Computed values

crystal  symmetry  case  theory  result
K2TiI4Cl2  No. 12  -  r2SCAN+rVV10  electric field gradient (EFG) V$_{zz}$ at chlorine nuclei 6.23 ×10²¹ V/m²; η of the EFG at Cl 0.01; magnitude of e²qQ/h at the Cl site 12.3 MHz; highest nuclear quadrupole resonance frequency of chlorine 6.16 MHz
NdAu2Si2  No. 139  -  r2SCAN  mean Bader basin volume V$_{Bader}$ of Nd 19.5 Å³; mean Bader basin volume V$_{Bader}$ of Au 21.8 Å³; mean Bader basin volume V$_{Bader}$ of Si 16.0 Å³
Ba$_3$Ga$_2$Al$_3$  Cmcm, No. 63  -  r2SCAN  mean Bader basin volume V$_{Bader}$ of Ba 31.1 Å³; mean Bader basin volume V$_{Bader}$ of Ga 32.5 Å³; mean Bader basin volume V$_{Bader}$ of Al 27.1 Å³
BaGaB$_4$O$_8$(OH)·H$_2$O  P-1, No. 2  -  r2SCAN  per-atom electron population of the occupied Ba(5p) states 5.9; DOS-weighted average of E − E$_{VBM}$ over occupied Ba 5p states -9.97 eV; per-atom electron population of the occupied Ga(4s) states 0.5; DOS-weighted average of E − E$_{VBM}$ over occupied Ga 4s states -5.90 eV; per-atom electron population of the occupied Ga(4p) states 0.8; DOS-weighted average of E − E$_{VBM}$ over occupied Ga 4p states -3.74 eV
C$_6$H$_8$O$_4$Zn  P-1, No. 2  -  r2SCAN+rVV10  nearest-neighbour bond length d(H–C) 1.09 Å; nearest-neighbour bond length d(C–O) 1.26 Å; nearest-neighbour bond length d(Zn–O) 1.91 Å
strontium pyrophosphate (Sr$_2$P$_2$O$_7$)  C2/m, No. 12  +2.25% shear deformation between [001] and [010]  HSE06  computed E$_g$ (direct) 7.014 eV
RbNaLaBr$_5$  C2/c, No. 15  -  r2SCAN+rVV10 shifted to the HSE06 gap  n (λ = 589 nm, E at 5° to c) 1.70; refractive index at 589 nm for light polarized almost perpendicular to the bc plane 1.73; refractive index n$_b$ at 589 nm 1.73
Ra$_2$Pt$_3$O$_8$  C2/m, No. 12  -  r2SCAN  electric field gradient (EFG) V$_{zz}$ at radium nuclei -56.5 ×10²¹ V/m²; η of the EFG at Ra 0.25